When SiSSe [P3m1] is calculated with LDA, the unit cell volume (Z = 1) is 56.92 Å³.